DFT results

| crystal | symmetry | case | theory | upper cut-off frequency enclosing 50% of the integrated spectral thermal conductivity κ(ω) [cm-1] | upper cut-off frequency enclosing 90% of the integrated spectral thermal conductivity κ(ω) [cm-1] |
|---|---|---|---|---|---|
| MgSi23 | Pm-3n | at 600 kelvin | r2SCAN | 65 | 240 |
| MgCu2SiTeSe3 | Cm | at 600 kelvin | r2SCAN | 29 | 75 |
| Mg2CoH5 | P4/nmm | at 300 K | r2SCAN | 111 | 203 |
| Fe2Sr2OSe2F2 | I4/mmm | at 600 kelvin | r2SCAN | 71 | 224 |
| TaCuRb2S4 | Fddd | at 300 kelvin | r²SCAN+rVV10 | 35 | 99 |
| InPdAgO4 | Imma | at 600 kelvin | r2SCAN | 63 | 309 |
| AlGaBiSe4 | P4/nnc | at 600 kelvin | r²SCAN+rVV10 | 25 | 133 |
| juangodoyite Na2CuC2O6 | - | at 300 kelvin | r2SCAN | 49 | 141 |
| SnNiMgO4 | Imma | at 300 kelvin | r²SCAN+U | 65 | 152 |
| ZrMn2Ge4O12 | P4/nbm | at 300 kelvin | r²SCAN+U | 57 | 225 |
| SrAgScSe3 | P21/m | at 300 K | r2SCAN | 30 | 145 |
| AlInO3 | R-3 | at 300 kelvin | r2SCAN | 74 | 237 |
| ZnYCsSe3 | Cmcm | at 300 kelvin | r²SCAN+rVV10 | 46 | 133 |
| GaCa2SbSe5 | Cmc2_1 | at 300 kelvin | r²SCAN+rVV10 | 40 | 127 |
| Ti8ON7 | Fm-3m | at 600 K | r2SCAN | 133 | 207 |
| Al3CuP2Se2 | P-4m2 | at 300 kelvin | r2SCAN | 51 | 218 |
| Sr4GaTaO8 | Cmmm | at 300 K | r2SCAN | 66 | 325 |
| CrBa2SbO6 | Fm-3m | at 600 kelvin | r²SCAN+U | 74 | 226 |
| LaCu3S3 | R-3 | at 300 K | r2SCAN | 40 | 76 |
| V2O5 | C2/m | at 300 kelvin | r²SCAN+rVV10 | 77 | 366 |
| Gd4Zr3O12 | P-1 | at 300 K | r2SCAN | 48 | 137 |
| Ti4ON3 | Pm-3m | at 300 K | r2SCAN | 140 | 201 |
| Zr3Y4O12 | P-1 | at 300 kelvin | r2SCAN | 65 | 180 |
| AcBr3 | P6_3/m | at 600 kelvin | r²SCAN+rVV10 | 32 | 100 |